Calculations on LaSc2S3 (P-3m1, no. 164) with r2SCAN yield a cell volume of 120.5 Å³ and a number of formula units Z of 1.
With r2SCAN, we obtain for WTaC2 (Pmm2, no. 25) a volume of the conventional unit cell of 43.72 Å³ and a number of atoms in the cell of 4.
With r²SCAN+rVV10, we obtain for CaOs2P2 (I4/mmm, no. 139) a unit cell volume of 159.9 Å³, a number of atoms in the cell of 10 and a volume per atom of 15.99 Å³.
Calculations on KNaCu2Te2 (P-3m1) with MACE-MPA-0 (machine-learned potential) yield a unit cell volume of 164.7 Å³ and a number of formula units Z of 1.
Calculations on CuAuSn (I4/mmm, no. 139) with PBEsol yield a volume of the unit cell (12 atoms) of 212.8 Å³ and a volume per atom of 17.74 Å³.
With PET-MAD-S 1.6 (machine-learned potential), we obtain for AgCu4Sn (F-43m, no. 216) a cell volume of 341.0 Å³ and a number of atoms in the cell of 24.
With SCAN, we obtain for Ag (Im-3m) a unit cell volume of 34.20 Å³ and a number of atoms in the cell of 2.
Calculations on Zr3Nb2GaAl3 (Cmcm, no. 63) with r2SCAN yield a unit cell volume (Z = 4) of 662.8 Å³.